Simulation summary

Ca3LaPt4 [P4/mmm, #123] was studied in r2SCAN meta-GGA, where its energy width ΔE of the hyperbolic window equals 0.00 eV and its average imaginary part of the interband relative permittivity (800–2500 nm) equals 23. Ba4Ag3Zn [Pmm2, #25] was studied in r2SCAN meta-GGA, where its energy width ΔE of the hyperbolic window equals 0.00 eV and its average imaginary part of the interband relative permittivity (800–2500 nm) equals 30.